We ran r2SCAN meta-GGA on MnRh4AgGa2 [P4/mmm] and found that its nearest neighbours (Mn–Rh) is 2.59 Å, its nearest neighbours (Rh–Ga) is 2.59 Å and its nearest neighbours (Rh–Ag) is 2.68 Å.

We ran r2SCAN meta-GGA on TiCu3Zn9 [C2/m] and found that its nearest neighbours (Cu–Cu) is 2.45 Å, its nearest neighbours (Cu–Zn) is 2.45 Å and its nearest neighbours (Ti–Zn) is 2.93 Å.

We ran r²SCAN+rVV10 on Ca2La4Sb3O2 [I4/mmm, tetragonal] and found that its nearest neighbours (Ca–O) is 2.34 Å, its nearest neighbours (La–O) is 2.49 Å, its nearest neighbours (Ca–Sb) is 3.17 Å and its nearest neighbours (La–Sb) is 3.26 Å.

We ran r2SCAN meta-GGA on Sc4PdZnGa2 [R-3m] and found that its nearest neighbours (Sc–Pd) is 2.85 Å, its nearest neighbours (Sc–Ga) is 2.86 Å and its nearest neighbours (Sc–Zn) is 2.89 Å.

When Y8PtAs3Se4 [R-3m] is calculated with r2SCAN meta-GGA, the nearest neighbours (Y–Pt) is 2.82 Å, the nearest neighbours (Y–As) is 2.85 Å and the nearest neighbours (Y–Se) is 2.94 Å.

When FrMgSbTe3 [P2_1/m, monoclinic] is calculated with r²SCAN+rVV10, the nearest neighbours (Mg–Te) is 2.79 Å, the nearest neighbours (Sb–Te) is 2.85 Å and the nearest neighbours (Fr–Te) is 3.90 Å.

When Ca2CrHfO6 [P2_1/c, monoclinic] is calculated with r²SCAN+U, the nearest neighbours (Cr–O) is 1.90 Å, the nearest neighbours (Hf–O) is 2.05 Å and the nearest neighbours (Ca–O) is 2.35 Å.

We ran r2SCAN meta-GGA on Y6Zn2Sn [Immm, orthorhombic] and found that its nearest neighbours (Zn–Zn) is 2.51 Å, its nearest neighbours (Y–Zn) is 2.87 Å and its nearest neighbours (Y–Sn) is 3.15 Å.

We ran r2SCAN meta-GGA on Mg8PdAg2 [C2/m] and found that its nearest neighbours (Mg–Pd) is 2.68 Å and its nearest neighbours (Mg–Ag) is 2.79 Å.

We ran r²SCAN+rVV10 on Sr2Ge2Bi [P4/mbm, tetragonal] and found that its nearest neighbours (Ge–Ge) is 2.50 Å, its nearest neighbours (Ge–Bi) is 3.16 Å and its nearest neighbours (Sr–Ge) is 3.26 Å.

When Ba2SrAl2Si2 [Immm, orthorhombic] is calculated with r2SCAN meta-GGA, the nearest neighbours (Al–Si) is 2.52 Å, the nearest neighbours (Ba–Si) is 3.44 Å and the nearest neighbours (Sr–Al) is 3.51 Å.

When BaCdSb2 [I4/mmm, tetragonal] is calculated with r²SCAN+rVV10, the nearest neighbours (Cd–Sb) is 2.93 Å, the nearest neighbours (Sb–Sb) is 3.22 Å and the nearest neighbours (Ba–Sb) is 3.57 Å.

We ran r2SCAN meta-GGA on CuBSeS [I2_12_12_1, orthorhombic] and found that its nearest neighbours (B–S) is 1.95 Å, its nearest neighbours (B–Se) is 2.09 Å and its nearest neighbours (Cu–S) is 2.29 Å.

When Tl2TeBr2Cl4 [I4/m, tetragonal] is calculated with r²SCAN+rVV10, the nearest neighbours (Te–Cl) is 2.54 Å, the nearest neighbours (Te–Br) is 2.72 Å and the nearest neighbours (Tl–Cl) is 3.33 Å.

We ran r2SCAN meta-GGA on Ca3Rh4Ge13 [Pm-3n, cubic] and found that its nearest neighbours (Rh–Ge) is 2.49 Å, its nearest neighbours (Ge–Ge) is 2.60 Å and its nearest neighbours (Ca–Ge) is 3.18 Å.

When MgPd9Al2 [P4/mmm, tetragonal] is calculated with r2SCAN meta-GGA, the nearest neighbours (Pd–Al) is 2.70 Å, the nearest neighbours (Pd–Pd) is 2.72 Å and the nearest neighbours (Mg–Pd) is 2.76 Å.